When holes in trigonal scandium tellurate (Sc$_{2}$TeO$_{6}$) (P321, #150) is calculated with r2SCAN + SOC (remark: The holes are so heavy that they may hop rather than move in bands, which the calculation assumes), the thermopower S with 1e+18 carriers/cm³ at room temperature is 761 μV K⁻¹, the thermopower S with 1e+19 carriers/cm³ at room temperature is 563 μV K⁻¹, the thermopower S with 1e+20 carriers/cm³ at room temperature is 365 μV K⁻¹ and the thermopower S with 1e+21 carriers/cm³ at room temperature is 172 μV K⁻¹. When monoclinic NdYNBr$_{3}$ (C2/m, #12) is calculated with HSE06 hybrid DFT (remark: 4f levels left out), the calculated lowest direct bandgap is 3.39 eV. When monoclinic InGaAl2S6 (C2/c) is calculated with r2SCAN meta-GGA, the pressure coefficient of the band gap dE_g/dP is -61.8 meV/GPa, the calculated band gap volume deformation potential is 1.41 eV and the B is 22.8 GPa. We ran r2SCAN meta-GGA on orthorhombic BaZn$_{5}$ (Cmcm, #63) and found that its Tc with μ* = 0.10 is 0.89 K and its Tc with μ* = 0.16 is 0.19 K. When MgAu on GaN(0001) is calculated with r2SCAN with HSE06 band edges (remark: this method failed its lab check), the n-type Schottky barrier height is 1.37 eV and the p-type Schottky barrier height is 1.78 eV. We ran r2SCAN meta-GGA on Zr3NiN (Cmcm) and found that its elastic constant C$_{44}$ is 69.1 GPa, its elastic constant C$_{55}$ is 99.5 GPa and its elastic constant C$_{66}$ is 77.1 GPa. We ran r2SCAN meta-GGA on Sr8Ga2P (C2/m) and found that its energy above hull (E$_{hull}$) is 61 meV/atom, its cohesive energy of the solid is 2.55 eV per atom and its calculated density is 3.03 g cm⁻³. Experimentally, Cs2TlAgBr6 (Fm-3m) has a band gap of 0.95 eV (double perovskite, direct, parity-forbidden transition). When cubic Cs2TlAgBr6 (Fm-3m) is calculated with HSE06, corrected for spin-orbit coupling, the calculated lowest direct bandgap is 0.13 eV. We ran r2SCAN meta-GGA on orthorhombic NaPdHg (Imma, #74) and found that its unscreened Drude ħω_p is 5.11 eV, its minimum principal-axis bare plasma energy ħω_p,min is 4.65 eV, its lowest-energy plasmon is 7.02 eV, its −Re(ε)/Im(ε) at a wavelength of 633 nm is 0.63, its solar absorptivity of the opaque material is 36 % and its T$_{vis}$ of a 10 nm film is 35 %. When tetragonal Li$_{6}$FeCl$_{8}$ (I4/mmm, #139) is calculated with GW (G₀W₀@HSE06), the calculated lowest direct bandgap is 5.38 eV, the calculated E$_{gap}$ with SO coupling is 5.35 eV, the quasiparticle weight at the valence band maximum is 0.76 and the quasiparticle residue at the bottom of the conduction band is 0.77. When C9H12OS5 (P-1) is calculated with r2SCAN+rVV10, the elastic constant C$_{24}$ is -2.9 GPa, the elastic constant C$_{25}$ is 0.9 GPa, the elastic constant C$_{26}$ is -0.9 GPa, the elastic constant C$_{34}$ is 0.0 GPa, the elastic constant C$_{35}$ is -2.0 GPa and the elastic constant C$_{36}$ is 3.0 GPa. We ran HSE06 hybrid DFT on triclinic MgFeF$_{6}$ (P$\bar{1}$, #2) and found that its calculated lowest direct bandgap is 2.27 eV. We ran MS0 on orthorhombic NiFe$_{3}$O$_{6}$ (Cmmm, #65) (remark: not the ground state; doubtful: it includes the strain energy of another functional's geometry) and found that its formation enthalpy is -1.4 eV per atom. When rhombohedral K$_{3}$Na$_{3}$MnCl$_{8}$ (R$\bar{3}$m, #166) is calculated with HSE06 hybrid DFT, the calculated lowest direct bandgap is 5.28 eV. When triclinic BaAu$_{2}$SiSeS$_{3}$ (P1, #1) is calculated with r2SCAN and r2SCAN+rVV10 (remark: signs depend on the cell's orientation), the purely electronic Pockels coefficient r31 is -0.99 pm/V, the purely electronic Pockels coefficient r21 is 0.93 pm/V, the purely electronic Pockels coefficient r53 is -0.87 pm/V, the purely electronic Pockels coefficient r62 is 0.79 pm/V, the purely electronic Pockels coefficient r33 is 0.41 pm/V and the purely electronic Pockels coefficient r32 is 0.16 pm/V. We ran r2SCAN + SOC on mobile electrons in monoclinic Bi$_{2}$MgO$_{4}$ (C2/m, #12) and found that its peak relaxation-time-normalized power factor at 600 K with S at least 100 μV K⁻¹ in absolute value is 11 ×10¹⁰ W/(m K² s) and its peak relaxation-time-normalized power factor at 900 K with S at least 100 μV K⁻¹ in absolute value is 22 ×10¹⁰ W/(m K² s). We ran r2SCAN+rVV10 on triclinic CuTc$_{2}$O$_{8}$ (P$\bar{1}$, #2) and found that its elastic constant C$_{11}$ is 110 GPa, its elastic constant C$_{12}$ is 22.4 GPa, its elastic constant C$_{13}$ is 9.3 GPa, its elastic constant C$_{22}$ is 42.8 GPa, its elastic constant C$_{23}$ is 16.3 GPa and its elastic constant C$_{33}$ is 23.8 GPa. When orthorhombic In$_{2}$Al$_{2}$P$_{3}$Sb (Amm2, #38) is calculated with DFT (PBEsol), the m$_{h}$* (harmonic average over directions) is 0.186 m0, the Voigt–Reuss–Hill shear modulus is 32.94 GPa, the Young's modulus (Voigt–Reuss–Hill average) is 84.85 GPa, the polycrystalline Poisson's ratio ν (Hill average) is 0.288 and the Vickers hardness (empirical model) is 4.975 GPa. When La on Ca's site in Ca3MgO4 (Cmmm) (site 2a at 0 0 0, in the growth that favours it most) is calculated with r2SCAN with HSE06 band edges (remark: further charges may be stable), the formation energy (E$_{F}$ = E$_{g}$/2) is -0.57 eV. When the (0001) surface of Ti2BO (P-6m2) is calculated with r2SCAN meta-GGA, the surface energy σ is 1.7 J/m2. When rhombohedral cadmium cyanamide (CdCN$_{2}$) (R$\bar{3}$m, #166) (-2.4% biaxial strain in (0001), no Poisson relaxation) is calculated with r2SCAN meta-GGA, the electron band mass is 0.71 m0. We ran HSE06 hybrid DFT on W on Ta's site in Tl3Cu3Ta2S8 (C2) and found that its (1+/0) thermodynamic transition level above the valence band edge is 1.83 eV, its (1+/0) thermodynamic transition level below the conduction band edge is 0.79 eV, its (0/1-) thermodynamic transition level above the valence band edge is 2.39 eV and its (0/1-) thermodynamic transition level below the conduction band edge is 0.23 eV. We ran r2SCAN meta-GGA on hexagonal SrPt$_{2}$Si (P6$_{2}$22, #180) and found that its unscreened Drude ħω_p is 2.89 eV, its lowest-energy plasmon is 13.34 eV, its solar absorptivity of the opaque material is 49 %, its T$_{vis}$ of a 10 nm film is 35 %, its spectral extent of optical hyperbolicity is 0.00 eV and its average interband dielectric loss factor ε″ over the 800–2500 nm band is 25. We ran r2SCAN meta-GGA on Mg3Co2H12 (P-4m2) and found that its magnetic moment is 0.0 μ_B/atom. When triclinic BaAuF$_{6}$ (P$\bar{1}$, #2) is calculated with r2SCAN meta-GGA, the formation enthalpy is -2.3 eV per atom. When ZnTe(110) on top of BaZrN$_{2}$(001) is calculated with r2SCAN+rVV10 with HSE06 band edges, the band offset VBM(ZnTe) − VBM(BaZrN$_{2}$) is -1.82 eV and the band offset CBM(ZnTe) − CBM(BaZrN$_{2}$) is -1.77 eV. We ran DFT-LDA on tetragonal Cs$_{2}$TaOBrCl$_{4}$ (I4mm, #107) and found that its V/N is 27 A^3/atom. We ran r2SCAN with HSE06 band edges on Cu at the Mg position in cubic dimagnesium carbide (Mg$_{2}$C) (Fm$\bar{3}$m, #225) (in the growth limit that most favours this defect) (remark: further charges may be stable) and found that its formation energy (E$_{F}$ = E$_{g}$/2) is 1.84 eV. When orthorhombic Sr$_{2}$Ru$_{2}$GeN (Immm, #71) is calculated with r2SCAN meta-GGA, the reflectance at a wavelength of 450 nm is 44 %, the reflectance at a wavelength of 550 nm is 49 %, the reflectance at a wavelength of 633 nm is 51 % and the reflectance at a wavelength of 650 nm is 50 %. We ran HSE06 hybrid DFT on tetragonal YMnFeGe$_{2}$ (I$\bar{4}$m2, #119) and found that its calculated bandgap energy is 0.0 eV. We ran r2SCAN+rVV10 on the (011) facet of triclinic C$_{14}$H$_{28}$Cu$_{2}$O$_{20}$ (P$\bar{1}$, #2) (outermost layer H (out of H$_{3}$O$_{2}$), subsurface a half layer of O, 2 H (out of H$_{4}$O), H, H$_{2}$O (out of H$_{4}$O), a half layer of O, CuO, O, H, H$_{2}$O$_{2}$ (out of H$_{3}$O$_{2}$) and H) and found that its vertical relaxation of surface hydrogen (negative towards the centre of the slab) is -0.49 Å. When monoclinic Tb$_{5}$As$_{2}$O$_{10}$Cl (C2/m, #12) is calculated with r2SCAN meta-GGA, the electron effective mass at 5° from the normal to the ab plane is 0.88 m0, the m$_{e}$*[010] is 1.3 m0 and the electron effective mass at 5° from the a axis is 4.5 m0.